Calculations on Y4MgRh in F-43m with r²SCAN yield a dNN(Y–Rh) of 2.83 Å, a nearest-neighbour Mg–Mg distance of 3.08 Å and a dNN(Y–Mg) of 3.34 Å.
With GGA-PBEsol, we obtain for YAu2 in I4/mmm (same cell size and shape as HfAu2) an electronic density of states near the Fermi level (within about 0.2 eV) of 0.327 states/eV per atom, a ⟨vF⟩ of 7.002 10⁵ m/s, an isotropic shear modulus μ (Hill approximation) of 61.87 GPa, an E_VRH of 168.6 GPa, a single-crystal elastic constant C11 of 233.3 GPa and a single-crystal elastic constant C12 of 200.0 GPa.
Calculations on Ta2Cr in I4/mmm (-0.5% axial strain in the [110] direction) with r²SCAN yield a volume per atom of 16 Å³ per atom.
With r²SCAN, we obtain for BaAuGa in P2_13 a ħω_p (intraband, unscreened) of 1.94 eV, an energy of the lowest plasmon mode of 9.31 eV, a quasi-static Q_LSPR (−ε1/ε2) at 633 nm of 0.05, a percentage of solar radiation absorbed by an opaque slab of 46 %, a luminous transmittance of a 10 nm thick film of 30 % and an avg. Im ε_inter for λ from 800 to 2500 nm of 29.
With r2SCAN+rVV10 shifted to the HSE06 gap, we obtain for Cs2LiAsBr6 in Fm-3m a direct optical absorption onset E_onset at 10 μm⁻¹ of 3.49 eV, a coefficient of direct absorption for 589 nm light of 0.00 per μm and an ideal solar cell efficiency η (thickness L = 0.5 μm, direct absorption) of 1.2 %.
With r²SCAN, we obtain for LaCo4Ge2 in P4_2/mnm a net magnetization of 0.65 T and a spin polarization at EF of -36 %.
With r²SCAN, we obtain for the (100) surface plane of GdScGe in I4/mmm (thickness t = 4.2 Å) a maximum spin magnetic moment on a single atom of 7.004 Bohr magnetons.
Calculations on Rb2PaSb2S6 in C2/m with HSE yield a computed energy gap of 2.0 eV.
With r2SCAN+rVV10, we obtain for La6Sn2AsTe3 in C2/m a DOS-weighted average of E − EF over occupied Sn 5p states of -1.19 eV, an As 4s orbital occupancy per atom of 1.5, a DOS-weighted average of E − EF over occupied As 4s states of -10.44 eV, an As 4p orbital occupancy per atom of 3.8, a DOS-weighted average of E − EF over occupied As 4p states of -2.43 eV and a Te 5s orbital occupancy per atom of 1.6.
Calculations on anti-CdI2-type Ti2O in P-3m1 with r²SCAN yield a crystallographic density Dx of 5.11 g/cm³, a formation energy with respect to competing phases of 6 meV atom⁻¹, an E_coh of 6.05 eV atom⁻¹ and a DOS(EF) of 0.31 per eV per atom. Experiment gives it a density of 5 g/cm³ (hexagonal, X-ray density).
Calculations on La5Sc4 in I4/mmm with r²SCAN yield a volume per atom of 32 Å³ per atom.
With r2SCAN+D3(BJ)-ATM, we obtain for Sr2ZrTiO6 in C2/m (+1.6% biaxial strain in the (001) plane) an E(ε) − E(0) of 6.367 meV atom⁻¹ and a mean in-plane normal stress in the tension-positive convention of 4.900 GPa.
With PET-OMAD-S+D3(BJ) (machine-learned potential), we obtain for Al3AsSb2 in I-4m2 a ΔHf of -0.1 eV atom⁻¹.
With r2SCAN with HSE06 band edges, we obtain for Cl substituting for O in M-YTaO4 (8f site at (0.16, 0.29, 0.66)) (remark: further charges may be stable) a ZPL for capture of a valence-band hole (initial charge state 0) of 4.26 eV, an E_rel (h⁺ capture at q = 0) of 1.02 eV, a mean phonon energy ħω for hole capture at q = 0 of 66 meV, a lower-bound Huang-Rhys factor for capture of a hole by the defect with charge 0 of 15.6, a classical nonradiative hole-trapping barrier (defect charge 0 before capture) of 2.55 eV and an emission peak energy for radiative hole capture in charge state 0 of 3.23 eV.
Calculations on CsMgAsO4·6H2O in F-43m with r2SCAN + SOC yield a r²SCAN energy gap with spin-orbit interaction of 4.98 eV.
With r²SCAN, we obtain for interstitial Al in Ba2Pd9Sb3 in C2/c (remark: with the framework broken) an Eb of one added Al atom of 0.56 eV.